At the HSE06 level, interstitial H in NaPO3 (P-1) shows a (1−/1+) level relative to the valence band maximum of 4.35 eV and a (1−/1+) level's depth below the conduction band minimum of 2.85 eV.